{"formula": "GeSi5", "sg": "P2_1/m, monoclinic", "case": "(0 1 0) facet, 7.7 Å layer with hydrogen surface passivation", "xc": "DFT (LDA)", "E_vac − E_CBM [eV]": 3.67}
{"formula": "Zr4C2TeSe", "sg": "P-6m2, hexagonal", "case": "(0001) facet, terminated by a half layer of Te over Zr", "xc": "DFT-r2SCAN", "mean tensile surface stress (τ11 + τ22)/2 [N/m]": 3.7}
{"formula": "Sr2AuAsO6", "sg": "C2/m, monoclinic", "xc": "DFT-r2SCAN", "remark": "doubtful", "electron effective mass m* [mₑ]": 3.46}
{"formula": "Ba2TbNbO6", "sg": "I4/m", "case": "at 300 K", "xc": "DFT-r2SCAN", "phonon frequency at which cumulative κ_lat reaches 50% of the total [cm^-1]": 127, "phonon frequency at which cumulative κ_lat reaches 90% of the total [cm^-1]": 349}
{"formula": "V2Cr6Mn", "sg": "C2/m, monoclinic", "xc": "DFT-r2SCAN", "plasma energy [eV]": 3.41, "root-mean-square Fermi velocity [×10⁵ m/s]": 3.65, "bulk resistivity × electron mean free path [×10⁻¹⁶ Ω m²]": 17.4, "lowest Drude plasma frequency [eV]": 2.97, "highest plasma frequency ωp in any direction [eV]": 4.04, "ρλ product along the best axis [×10⁻¹⁶ Ω m²]": 11.3}
{"formula": "Sr2NiPtAl4", "sg": "Amm2, orthorhombic", "xc": "DFT-r2SCAN", "elastic stiffness constant C44 [GPa]": 28.4, "elastic stiffness constant C55 [GPa]": 31.7, "elastic stiffness constant C66 [GPa]": 67.6}
{"formula": "Ba3Bi2TeO9", "sg": "P-3c1, trigonal", "xc": "r²SCAN shifted to the HSE06 gap+SOC", "calculated blueshift of the absorption onset from the bandgap [eV]": 0.34, "threshold energy for direct absorption of 10 per micrometer [eV]": 2.96, "linear absorption coefficient (direct transitions, 589 nm) [per μm]": 0.00, "limiting efficiency of a 0.5-micrometre-thick solar cell based on the direct absorption spectrum [%]": 9.4}
{"formula": "YScSb", "sg": "I4/mmm, tetragonal", "xc": "r²SCAN+rVV10", "μ_Y [μB]": 0.21, "μ_Sc [μB]": 0.61, "μ_Sb [μB]": -0.03}
{"formula": "Cs2HfO3", "sg": "Cmcm, orthorhombic", "xc": "DFT-r2SCAN", "net spin moment [Bohr magnetons per atom]": 0.00}
{"formula": "YIr2GaSi", "sg": "P4/nmm", "xc": "DFT-r2SCAN", "Y 4d PDOS at EF (states/eV/Y atom)": 0.71, "Ir 5d PDOS at EF (states/eV/Ir atom)": 0.42, "Ga 4s PDOS at EF (states/eV/Ga atom)": 0.049, "Ga 4p PDOS at EF (states/eV/Ga atom)": 0.59, "Si 3p PDOS at EF (states/eV/Si atom)": 0.24}
{"formula": "inverse perovskite lithium barium fluoride", "case": "T/K = 300", "xc": "DFT-r2SCAN", "frequency ω at which the normalized cumulative κL of 100 nm grains reaches 50% [cm^-1]": 98, "frequency ω at which the normalized cumulative κL of 100 nm grains reaches 90% [cm^-1]": 287}
{"formula": "LiNdGe", "sg": "P-62m, hexagonal", "xc": "DFT-r2SCAN", "plasma energy [eV]": 0.56, "root-mean-square Fermi velocity [×10⁵ m/s]": 3.84, "bulk resistivity × electron mean free path [×10⁻¹⁶ Ω m²]": 720, "lowest Drude plasma frequency [eV]": 0.37, "highest plasma frequency ωp in any direction [eV]": 0.81, "ρλ product along the best axis [×10⁻¹⁶ Ω m²]": 396}